Simulation summary

Formula & Space group & Theory & Result \\
\hline
Pd5GaP & P4/mmm & rev-vdW-DF2 & unit cell volume 105.3 Å³; number of formula units Z 1 \\
La$_{2}$Al$_{3}$ & Cmce, orthorhombic & r2SCAN meta-GGA & cell volume 512.6 Å³; number of atoms in the cell 20; volume per atom 25.63 Å³ \\
Sr$_{2}$FeCoO$_{6}$ & P4/mmm, tetragonal & PET-OMat-S (machine-learned potential) & unit cell volume 118.0 Å³; number of formula units Z 1 \\
Sr$_{2}$UCoO$_{6}$ & Fm$\bar{3}$m, cubic & PET-OMat-S (machine-learned potential) & volume of the unit cell 569.4 Å³; number of atoms in the cell 40; volume per atom 14.23 Å³ \\
Li$_{7}$Cu$_{5}$Mn$_{12}$O$_{32}$ & P1, triclinic & r2SCAN+U & cell volume (Z = 1) 552.7 Å³ \\
HfTiO4 & Pc & DFT (PBEsol) & conventional cell volume (12 atoms) 126.4 Å³ \\
Co$_{8}$Al & I4/mmm, tetragonal & EAM (force field) & volume of the unit cell (18 atoms) 210.1 Å³ \\
ThCr2Si2-type LaCo2P2 & I4/mmm & r2SCAN meta-GGA & unit cell volume (10 atoms) 159.5 Å³ \\